Calculations on monoclinic Al$_{4}$InN$_{5}$ (space group P2$_{1}$, no. 4) with HSE06 yield a unit cell volume of 224.6 Å³, a number of formula units Z of 2 and a volume per atom of 11.23 Å³.

With MACE-MPA-0 (machine-learned potential), we obtain for trigonal AlGa$_{3}$P$_{2}$As$_{2}$ (space group P3m1, no. 156) a unit cell volume of 178.0 Å³ and a number of formula units Z of 1.

With r²SCAN, we obtain for tetragonal Ti$_{2}$C (space group I4$_{1}$/amd, no. 141) a unit cell volume (12 atoms) of 160.2 Å³.

Calculations on Ba2CoO3I (space group Cmcm) with r²SCAN+U+rVV10 yield a unit cell volume of 580.4 Å³, a number of atoms in the cell of 28 and a volume per atom of 20.73 Å³.

Calculations on tetragonal InAgTe$_{2}$ (space group I-42d, no. 122) with PBE yield a unit cell volume of 558.1 Å³, a number of atoms in the cell of 16 and a volume per atom of 34.88 Å³.

Calculations on tetragonal ZrHf$_{2}$CN$_{2}$ (space group I4/mmm, no. 139) with r²SCAN-L yield a unit cell volume of 144.7 Å³ and a number of atoms in the cell of 12.

Calculations on rhombohedral LuCsS$_{2}$ (space group R-3m, no. 166) with PBE+D3 yield a unit cell volume (hexagonal axes, Z = 3) of 330.9 Å³ and a volume per atom of 27.57 Å³.

Calculations on L10-ordered IrMn with PBE yield a unit cell volume of 26.78 Å³ and a number of atoms in the cell of 2.

Calculations on K2IrF6 (space group P-3m1) with r²SCAN yield a unit cell volume (9 atoms) of 132.1 Å³ and a volume per atom of 14.68 Å³.

Calculations on monoclinic Ag$_{3}$TlO$_{3}$ (space group C2/m, no. 12) with r²SCAN yield a unit cell volume of 455.3 Å³ and a number of atoms in the cell of 28.

With r²SCAN+U, we obtain for trigonal Pd$_{2}$MnO$_{6}$ (space group P-31m, no. 162) a unit cell volume of 105.0 Å³, a number of atoms in the cell of 9 and a volume per atom of 11.67 Å³.

Calculations on monoclinic RuTiZr$_{2}$N$_{4}$ (space group P2$_{1}$/m, no. 11) with PBEsol yield a unit cell volume of 168.5 Å³ and a number of formula units Z of 2.

Calculations on hexagonal MnPtGa (space group P63/mmc) with BEEF-vdW yield a unit cell volume (6 atoms) of 93.30 Å³.

Calculations on orthorhombic In$_{9}$Rh$_{4}$Mg$_{11}$ (space group Cmmm, no. 65) with r²SCAN yield a unit cell volume of 957.6 Å³ and a number of formula units Z of 2.

With EAM (force field), we obtain for orthorhombic Ni$_{5}$Co (space group Cmmm, no. 65) a unit cell volume (Z = 2) of 136.9 Å³.

With r²SCAN+rVV10, we obtain for rhombohedral Ba$_{7}$PoS$_{6}$ (space group R-3, no. 148) a unit cell volume (hexagonal axes) of 1446 Å³ and a number of atoms in the cell of 42.

Calculations on hexagonal CsC$_{6}$ (space group P6/mmm, no. 191) with r²SCAN yield a unit cell volume of 95.27 Å³, a number of atoms in the cell of 7 and a volume per atom of 13.61 Å³.

Calculations on monoclinic Mn$_{5}$K$_{2}$O$_{10}$ (space group C2/m, no. 12) with r²SCAN yield a unit cell volume (34 atoms) of 384.2 Å³ and a volume per atom of 11.30 Å³.

Calculations on hexagonal PdCo (space group P-6m2, no. 187) with PET-OMat-S (machine-learned potential) yield a unit cell volume of 26.74 Å³ and a number of formula units Z of 1.

Calculations on stannite Cu2CdGeSe4 (space group I-42m) with LDA yield a unit cell volume of 350.3 Å³, a number of atoms in the cell of 16 and a volume per atom of 21.90 Å³.

Calculations on tetragonal SnCa$_{2}$PCl$_{3}$ (space group P4/mmm, no. 123) with PET-OMat-S (machine-learned potential) yield a unit cell volume of 191.4 Å³ and a number of formula units Z of 1.

With r²SCAN, we obtain for tetragonal WNb$_{5}$CrO$_{4}$ (space group P4/mmm, no. 123) a unit cell volume (11 atoms) of 144.9 Å³.

With PBEsol, we obtain for cubic Hg$_{3}$MgTe$_{4}$ (space group P-43m, no. 215) a unit cell volume of 273.9 Å³ and a number of formula units Z of 1.

Calculations on trigonal ZnTl$_{2}$Y$_{3}$ (space group P-3m1, no. 164) with LDA yield a unit cell volume (6 atoms) of 143.6 Å³.